Simulation summary

Calculations on Yb2SiS4 (P21/m) with DFT-r2SCAN yield a field gradient Vzz (Si) of 0.48 ×10²¹ V/m² and a field gradient's asymmetry (Si) of 0.64.
With r2SCAN+rVV10, we obtain for ErCo(CN)6·4H2O (Cmcm) a field gradient Vzz (Co) of 0.33 ×10²¹ V/m², a field gradient's asymmetry (Co) of 0.44, a quadrupole coupling size (Co) of 3.31 MHz and a highest NQR line (Co) of 0.695 MHz.
With DFT-r2SCAN, we obtain for RaCaSn (Pnma) a field gradient Vzz (Sn) of 2.77 ×10²¹ V/m² and a field gradient's asymmetry (Sn) of 0.39.
With r2SCAN+U, we obtain for colquiriite-type LiCaCrF6 a field gradient Vzz (Li) of -0.022 ×10²¹ V/m², a field gradient's asymmetry (Li) of 0.00, a quadrupole coupling size (Li) of 0.022 MHz, a highest NQR line (Li) of 0.011 MHz, a field gradient Vzz (Ca) of -1.06 ×10²¹ V/m² and a field gradient's asymmetry (Ca) of 0.00.
Calculations on Ca3NBr3 (P21/m) with r2SCAN+rVV10 yield a field gradient Vzz (N) of -0.56 ×10²¹ V/m², a field gradient's asymmetry (N) of 0.26, a quadrupole coupling size (N) of 0.275 MHz and a highest NQR line (N) of 0.224 MHz.
With DFT-r2SCAN, we obtain for CrFeGaC (P-3m1) a field gradient Vzz (Cr) of 1.30 ×10²¹ V/m², a field gradient's asymmetry (Cr) of 0.00, a quadrupole coupling size (Cr) of 4.73 MHz, a highest NQR line (Cr) of 2.36 MHz, a field gradient Vzz (Fe) of -5.19 ×10²¹ V/m² and a field gradient's asymmetry (Fe) of 0.00.
With DFT-r2SCAN, we obtain for SrMg5Ge2 (Immm) a field gradient Vzz (Sr) of 3.81 ×10²¹ V/m², a field gradient's asymmetry (Sr) of 0.07, a quadrupole coupling size (Sr) of 28.1 MHz, a highest NQR line (Sr) of 4.68 MHz, a field gradient Vzz (Ge) of -2.63 ×10²¹ V/m² and a field gradient's asymmetry (Ge) of 0.10.
Calculations on ScCuGe (P63mc) with DFT-r2SCAN yield a field gradient Vzz (Sc) of -0.77 ×10²¹ V/m², a field gradient's asymmetry (Sc) of 0.00, a quadrupole coupling size (Sc) of 4.12 MHz, a highest NQR line (Sc) of 0.882 MHz, a field gradient Vzz (Cu) of 0.43 ×10²¹ V/m² and a field gradient's asymmetry (Cu) of 0.00.
With r2SCAN+rVV10, we obtain for C9H6FNO3S (P-1) a field gradient Vzz (N) of 12.1 ×10²¹ V/m², a field gradient's asymmetry (N) of 0.73, a quadrupole coupling size (N) of 6.00 MHz, a highest NQR line (N) of 5.59 MHz, a field gradient Vzz (S) of 10.4 ×10²¹ V/m² and a field gradient's asymmetry (S) of 0.31.
With DFT-r2SCAN, we obtain for Ac3AlVS7 (P63) a field gradient Vzz (Al) of -0.53 ×10²¹ V/m², a field gradient's asymmetry (Al) of 0.00, a quadrupole coupling size (Al) of 1.87 MHz, a highest NQR line (Al) of 0.561 MHz, a field gradient Vzz (Ac) of 27.3 ×10²¹ V/m² and a field gradient's asymmetry (Ac) of 0.67.
With r2SCAN+U+rVV10, we obtain for RbScVCl6 (P-31c) a field gradient Vzz (Rb) of -3.56 ×10²¹ V/m², a field gradient's asymmetry (Rb) of 0.00, a quadrupole coupling size (Rb) of 11.5 MHz, a highest NQR line (Rb) of 5.74 MHz, a field gradient Vzz (Sc) of 0.032 ×10²¹ V/m² and a field gradient's asymmetry (Sc) of 0.00.
With DFT-r2SCAN, we obtain for MgPd4P2 (Cmmm) a field gradient Vzz (Mg) of -1.31 ×10²¹ V/m², a field gradient's asymmetry (Mg) of 0.35, a quadrupole coupling size (Mg) of 6.30 MHz, a highest NQR line (Mg) of 1.85 MHz, a field gradient Vzz (P) of 1.87 ×10²¹ V/m² and a field gradient's asymmetry (P) of 0.42.
With DFT-r2SCAN, we obtain for Pd8GaAl2 (Immm) a field gradient Vzz (Ga) of 1.89 ×10²¹ V/m², a field gradient's asymmetry (Ga) of 0.26, a quadrupole coupling size (Ga) of 7.82 MHz, a highest NQR line (Ga) of 3.95 MHz, a field gradient Vzz (Al) of 0.36 ×10²¹ V/m² and a field gradient's asymmetry (Al) of 0.09.
Calculations on La2ScVO6 (P21/c) with r2SCAN+U yield a field gradient Vzz (La) of -12.0 ×10²¹ V/m², a field gradient's asymmetry (La) of 0.17, a quadrupole coupling size (La) of 59.8 MHz, a highest NQR line (La) of 12.8 MHz, a field gradient Vzz (Sc) of -0.73 ×10²¹ V/m² and a field gradient's asymmetry (Sc) of 0.99.
Calculations on MgNiAs (R-3m) with DFT-r2SCAN yield a field gradient Vzz (Mg) of -0.25 ×10²¹ V/m², a field gradient's asymmetry (Mg) of 0.00, a quadrupole coupling size (Mg) of 1.21 MHz, a highest NQR line (Mg) of 0.362 MHz, a field gradient Vzz (Ni) of -1.88 ×10²¹ V/m² and a field gradient's asymmetry (Ni) of 0.00.
Calculations on NaPmTe2 (R-3m) with r2SCAN+rVV10 yield a field gradient Vzz (Na) of -0.015 ×10²¹ V/m², a field gradient's asymmetry (Na) of 0.00, a quadrupole coupling size (Na) of 0.037 MHz, a highest NQR line (Na) of 0.019 MHz, a field gradient Vzz (Te) of -0.119 ×10²¹ V/m² and a field gradient's asymmetry (Te) of 0.00.
With DFT-r2SCAN, we obtain for PtSbAs (P21/c) a field gradient Vzz (Sb) of 10.4 ×10²¹ V/m², a field gradient's asymmetry (Sb) of 0.48, a quadrupole coupling size (Sb) of 137 MHz, a highest NQR line (Sb) of 39.4 MHz, a field gradient Vzz (As) of 6.32 ×10²¹ V/m² and a field gradient's asymmetry (As) of 0.32.
Calculations on La2AgAlTe5 (Cmc21) with r2SCAN+rVV10 yield a field gradient Vzz (Ag) of 2.75 ×10²¹ V/m², a field gradient's asymmetry (Ag) of 0.37, a field gradient Vzz (Al) of -0.75 ×10²¹ V/m², a field gradient's asymmetry (Al) of 0.85, a quadrupole coupling size (Al) of 2.64 MHz and a highest NQR line (Al) of 0.717 MHz.
With DFT-r2SCAN, we obtain for ScNiB4 (I4/mmm) a field gradient Vzz (Ni) of -3.45 ×10²¹ V/m², a field gradient's asymmetry (Ni) of 0.64, a quadrupole coupling size (Ni) of 13.5 MHz and a highest NQR line (Ni) of 7.20 MHz.
Calculations on ScMnCoGe2 (I-4m2) with DFT-r2SCAN yield a field gradient Vzz (Ge) of 4.64 ×10²¹ V/m², a field gradient's asymmetry (Ge) of 0.68, a quadrupole coupling size (Ge) of 22.0 MHz and a highest NQR line (Ge) of 3.53 MHz.
With DFT-r2SCAN, we obtain for ZrRuIrSn (I-4m2) a field gradient Vzz (Sn) of 3.19 ×10²¹ V/m² and a field gradient's asymmetry (Sn) of 0.00.
With DFT-r2SCAN, we obtain for NiAuSi2 (P-3m1) a field gradient Vzz (Ni) of 0.86 ×10²¹ V/m², a field gradient's asymmetry (Ni) of 0.00, a quadrupole coupling size (Ni) of 3.37 MHz, a highest NQR line (Ni) of 1.69 MHz, a field gradient Vzz (Si) of 2.76 ×10²¹ V/m² and a field gradient's asymmetry (Si) of 0.00.
Calculations on Nb4AlC2As (P-6m2) with DFT-r2SCAN yield a field gradient Vzz (Al) of -4.36 ×10²¹ V/m², a field gradient's asymmetry (Al) of 0.00, a quadrupole coupling size (Al) of 15.4 MHz, a highest NQR line (Al) of 4.63 MHz, a field gradient Vzz (C) of 0.14 ×10²¹ V/m² and a field gradient's asymmetry (C) of 0.00.
Calculations on Cs2NaLuI6 (Fm-3m) with r2SCAN+rVV10 yield a field gradient Vzz (Cs) of 0.00 ×10²¹ V/m², a field gradient Vzz (Na) of 0.00 ×10²¹ V/m², a field gradient Vzz (Lu) of 0.00 ×10²¹ V/m², a field gradient Vzz (I) of 16.3 ×10²¹ V/m², a field gradient's asymmetry (I) of 0.00 and a quadrupole coupling size (I) of 271 MHz.